Within r2SCAN+rVV10, C12H14FeN4O6 (space group P-1) is found to have an energy above hull of 184 meV/atom, a cohesive energy of 4.92 eV/atom and a density of 1.79 g/cm³. Within r²SCAN, PbP₆N₁₂H₄ (space group Fmm2) is found to have an energy above hull of 0.0 meV/atom, a cohesive energy of 4.40 eV/atom, a density of 3.78 g/cm³ and a formation energy with spin-orbit coupling of -0.475 eV/atom. Ta₂RaRb₂O₇ (space group I4/mmm) was studied in r²SCAN, where its energy above hull equals 0.0 meV/atom, its cohesive energy equals 6.15 eV/atom, its density equals 7.71 g/cm³ and its formation energy with spin-orbit coupling equals -2.913 eV/atom. Within r²SCAN, USc₂Tl₃S₆ (space group C2/m) is found to have an energy above hull of 23 meV/atom, a cohesive energy of 4.63 eV/atom, a density of 6.34 g/cm³ and a formation energy with spin-orbit coupling of -1.466 eV/atom. Within r²SCAN, KClO₄ (perchlorate of potash) (space group Pnma) is found to have an energy above hull of 28 meV/atom, a cohesive energy of 2.99 eV/atom and a density of 2.57 g/cm³. When it is measured, the density is 2.52 g/cm³ (orthorhombic). Within r²SCAN, Al₂InN₃ (space group Cmc2₁) is found to have an energy above hull of 8 meV/atom, a cohesive energy of 5.10 eV/atom and a density of 4.92 g/cm³. Na₂KP₃O₉ (space group P-1) was studied in r²SCAN, where its energy above hull equals 1 meV/atom, its cohesive energy equals 5.00 eV/atom and its density equals 2.69 g/cm³. Within r²SCAN, Pb₂CsIF₄ (space group P4/mmm) is found to have an energy above hull of 35 meV/atom, a cohesive energy of 3.71 eV/atom, a density of 6.48 g/cm³ and a formation energy with spin-orbit coupling of -2.240 eV/atom. Tm₃SbO₇ (space group Cmcm) was studied in r²SCAN (remark: 4f levels left out), where its energy above hull equals 0.0 meV/atom, its density equals 8.85 g/cm³ and its formation energy with spin-orbit coupling equals -3.307 eV/atom. Within r2SCAN+rVV10, K8SnSb4 (space group Fd-3m) is found to have an energy above hull of 0.0 meV/atom, a cohesive energy of 2.28 eV/atom, a density of 2.86 g/cm³ and a formation energy with spin-orbit coupling of -0.586 eV/atom. C₆H₁₇BClN (space group P2₁) was studied in r2SCAN+rVV10, where its energy above hull equals 116 meV/atom, its cohesive energy equals 4.04 eV/atom and its density equals 1.23 g/cm³. Within r2SCAN+U, NpMgCa₂O₆ (space group P2₁/c) is found to have an energy above hull of 12 meV/atom and a density of 5.74 g/cm³. BiTl₂AsTe₄ (space group P2/m) was studied in r2SCAN+rVV10, where its energy above hull equals 27 meV/atom, its cohesive energy equals 2.76 eV/atom, its density equals 7.67 g/cm³ and its formation energy with spin-orbit coupling equals -0.163 eV/atom. Within r2SCAN+rVV10, Rb₃SbS₄ (space group Pnma) is found to have an energy above hull of 0.0 meV/atom, a cohesive energy of 3.29 eV/atom, a density of 3.28 g/cm³ and a formation energy with spin-orbit coupling of -1.084 eV/atom. Within r2SCAN+rVV10, ZrTeS₂ (space group P2₁/m) is found to have an energy above hull of 68 meV/atom, a cohesive energy of 4.94 eV/atom, a density of 5.04 g/cm³ and a formation energy with spin-orbit coupling of -1.278 eV/atom. Within r²SCAN, SmO₂H (space group P2₁/m) (remark: 4f levels left out) is found to have an energy above hull of 0.0 meV/atom and a density of 6.36 g/cm³. Within r2SCAN+rVV10, ZrBaTe₃ (space group Pnma) is found to have an energy above hull of 0.0 meV/atom, a cohesive energy of 4.63 eV/atom, a density of 6.06 g/cm³ and a formation energy with spin-orbit coupling of -1.475 eV/atom. Within r2SCAN+rVV10, SnTl₂Cl₂F₄ (space group C2/m) is found to have an energy above hull of 29 meV/atom, a cohesive energy of 3.66 eV/atom, a density of 6.12 g/cm³ and a formation energy with spin-orbit coupling of -2.024 eV/atom. Within r2SCAN+rVV10, C₆H₉ClN₂O₆S (space group P2₁) is found to have an energy above hull of 514 meV/atom, a cohesive energy of 4.22 eV/atom and a density of 1.89 g/cm³. brannerite-type zinc metavanadate (space group C2/m) was studied in r²SCAN, where its energy above hull equals 5 meV/atom, its cohesive energy equals 5.43 eV/atom and its density equals 4.36 g/cm³. Experimentally, ZnV2O6 (C2) has a density of 4350 kg/m³. Ca₂(BO₃)(OH)·H₂O (space group P1) was studied in r²SCAN, where its energy above hull equals 57 meV/atom, its cohesive energy equals 5.13 eV/atom and its density equals 2.42 g/cm³. Within r²SCAN, FrBe₂BO₃F₂ (space group R32) is found to have an energy above hull of 0.0 meV/atom, a density of 4.43 g/cm³ and a formation energy with spin-orbit coupling of -3.019 eV/atom. Within r2SCAN+rVV10, Cu₃Y₇Te₁₂ (space group P1) is found to have an energy above hull of 15 meV/atom, a cohesive energy of 4.65 eV/atom, a density of 5.77 g/cm³ and a formation energy with spin-orbit coupling of -1.329 eV/atom. ScCe₂Rb₃Te₆ (space group C2/m) was studied in r2SCAN+rVV10, where its energy above hull equals 15 meV/atom, its cohesive energy equals 4.12 eV/atom, its density equals 4.94 g/cm³ and its formation energy with spin-orbit coupling equals -1.579 eV/atom. VRb₄Br₆ (space group R-3c) was studied in r2SCAN+U+rVV10, where its energy above hull equals 1 meV/atom and its density equals 3.81 g/cm³. Y4RuIn3 (space group P4/mmm) was studied in r²SCAN, where its energy above hull equals 15 meV/atom, its cohesive energy equals 4.32 eV/atom and its density equals 6.73 g/cm³. Ca₂BaTe₃ (space group P-3m1) was studied in r2SCAN+rVV10, where its energy above hull equals 25 meV/atom, its cohesive energy equals 4.33 eV/atom, its density equals 4.69 g/cm³ and its formation energy with spin-orbit coupling equals -1.956 eV/atom. K3Ce2ErS6 (space group C2/m) was studied in r2SCAN+rVV10 (remark: 4f levels left out), where its energy above hull equals 7 meV/atom, its density equals 3.89 g/cm³ and its net moment without the 4f moments of Er equals 2 μB per formula unit. Within r2SCAN+rVV10, C₂₁H₁₄N₂O₂ (space group P-1) is found to have an energy above hull of 289 meV/atom, a cohesive energy of 5.37 eV/atom and a density of 1.45 g/cm³. Within r2SCAN+rVV10, Ba3SiO (space group Imma) is found to have an energy above hull of 0.0 meV/atom, a cohesive energy of 4.31 eV/atom and a density of 4.99 g/cm³. PuYRb₂O₆ (space group Fm-3m) was studied in r2SCAN+U, where its energy above hull equals 12 meV/atom and its density equals 6.34 g/cm³. Within r²SCAN, Zr3Pd4Bi2Sb2 (space group I-42m) is found to have an energy above hull of 0.0 meV/atom, a cohesive energy of 4.64 eV/atom, a density of 8.69 g/cm³ and a formation energy with spin-orbit coupling of -0.700 eV/atom.